- C<sub>3</sub>H<sub>11</sub>N<sub>6</sub>O<sub>3</sub>PS<sub>2</sub> (P-1, triclinic): r2SCAN+rVV10 elastic constant (C24) 8.1 GPa, elastic constant (C25) -0.6 GPa, elastic constant (C26) 6.1 GPa, elastic constant (C34) 4.0 GPa, elastic constant (C35) -12.5 GPa, elastic constant (C36) -1.7 GPa
- cesium potassium silver antimonide (Cs<sub>3</sub>K<sub>2</sub>AgSb<sub>2</sub>) (R-3m, rhombohedral): DFT-PBEsol computed band gap 1.1 eV
- Au-Zn compound AuZn<sub>5</sub> (P2<sub>1</sub>/m, monoclinic), (001)-oriented surface, film 11.3 angstroms in thickness: optB88-vdW work function 4.1 eV
- Na<sub>2</sub>YSbTe<sub>4</sub> (P2/m, monoclinic): DFT (r2SCAN) (remark: without LO-TO splitting) highest zone-center phonon frequency 181 cm-1
- GaNa2TeO4F3 (Imma), element: Na: DFT (r2SCAN) binding energy of the loosest Na atom 4.86 eV, voltage for the loosest Na atom 4.86 V, volume that the loosest Na atom takes up -2.2 Å³, change of the cell's net moment with one Na atom removed 1 μB, voltage at which the first Na leaves 4.86 V
- K(100) [Im-3m]/BeSiN<sub>2</sub>(010) [Pna2<sub>1</sub>] stack: r2SCAN+rVV10 (remark: this method failed a lab check: work of separation) work of separation 0.68 J/m²
- Ti-W-Ir compound TiWIr<sub>6</sub> (P4/mmm, tetragonal): DFT-PBEsol elastic constant C33 597.7 GPa, elastic constant C44 287.0 GPa, Poisson's ratio (Hill average) 0.228, longitudinal speed of sound in a polycrystal 5.756 km/s, transverse speed of sound in a polycrystal 3.418 km/s, elastic Debye temperature 465.4 K
- lead bismuth sulfide (Pb<sub>2</sub>Bi<sub>2</sub>S<sub>5</sub>) (P-3m1, trigonal): rev-vdW-DF2 computed band gap 0.0 eV